With r2SCAN+rVV10, we obtain for K$_{2}$BaSbF (P4/mmm, No. 123) an electrons per atom (filled shells, K 3p) of 6.0, a band centre from the valence band top (filled shells, K 3p) of -15.10 eV, an electrons per atom (filled shells, Ba 5p) of 6.0, a band centre from the valence band top (filled shells, Ba 5p) of -14.01 eV, an electrons per atom (filled shells, Sb 5s) of 1.8 and a band centre from the valence band top (filled shells, Sb 5s) of -7.80 eV.
Calculations on cubic PbS(100) with a bixbyite Dy$_{2}$O$_{3}$(110) overlayer with r2SCAN+rVV10 with HSE06 band edges (remark: 4f levels left out) yield a valence offset (film less substrate) of -2.71 eV.
Calculations on HfAu3 (Pmmn) with optB86b-vdW yield a lattice constant a of 4.813 Å, a lattice constant b of 6.056 Å and a lattice constant c of 4.913 Å.
With rVV10, we obtain for Ag$_{2}$WS$_{4}$ (I$\bar{4}$2m, No. 121) (+2% uniaxial strain along [100]) a lowest optical phonon at the zone centre (negative if imaginary) of 41.44 cm⁻¹.